Calculated properties

Q: What does r2SCAN meta-GGA give for Ba3GaSn2O9 (P-3m1)?
A: The TMF is 115 K, the Curie–Weiss temperature is 115 K and the magnon energy bandwidth is 532 meV.

Task: estimate the r2SCAN+U result for V2HfF8 (No. 12).
Answer: TMF 119 K, Curie–Weiss temperature -145 K, magnon energy bandwidth 17 meV, maximum magnon propagation speed 5.4 km s⁻¹ and lowest magnon velocity 0.95 km s⁻¹

Task: estimate the r2SCAN meta-GGA result for Cr2PdBaO8 (No. 147).
Answer: TMF 99 K and Curie–Weiss temperature 98 K

Q: What does r2SCAN meta-GGA give for Ag2PtF8 (C2/m)?
A: The TMF is 99 K and the Curie–Weiss temperature is -101 K.

Q: What does r2SCAN+U give for FeK2F5 (No. 62)?
A: The TMF is 138 K, the Curie–Weiss temperature is -142 K, the magnon energy bandwidth is 14 meV, the maximum magnon propagation speed is 6.0 km s⁻¹ and the lowest magnon velocity is 0.30 km s⁻¹.
In the lab, FeK2F5 (Pna21) shows a Curie-Weiss temperature of -125 K (magnetic susceptibility).

Task: estimate the r2SCAN+U result for Ti2O6P (No. 12).
Answer: TMF 17 K, Curie–Weiss temperature 15 K, magnon energy bandwidth 17 meV, maximum magnon propagation speed 1.7 km s⁻¹ and lowest magnon velocity 0.19 km s⁻¹

Q: What does r2SCAN meta-GGA give for RuSc6Ge2 (No. 189)?
A: The TMF is 36 K, the Curie–Weiss temperature is 30 K and the magnon energy bandwidth is 167 meV.

Task: estimate the r2SCAN meta-GGA result for MnBa2S3 (No. 63).
Answer: TMF 183 K, Curie–Weiss temperature -219 K, magnon energy bandwidth 21 meV and maximum magnon propagation speed 13 km s⁻¹
In experiments on MnBa2S3 (K2AgI3 type, Pnma), the Curie-Weiss temperature is -210 K (Curie-Weiss fit above 300 K, magnetic susceptibility).